| Formula | Symmetry | Theory | Total spin moment [μB per formula unit] |
|---|---|---|---|
| monoclinic Sc8Hf3TaN12 | #5 | r²SCAN | 0.00 |